[r²SCAN] rhombohedral Sc-Ni-Ru compound Sc2NiRu3 (R-3m): elastic constant C11 = 304 GPa, elastic constant C12 = 194 GPa, elastic constant C13 = 112 GPa, elastic constant C33 = 301 GPa, elastic constant C44 = 64.3 GPa, elastic constant C14 = 13.8 GPa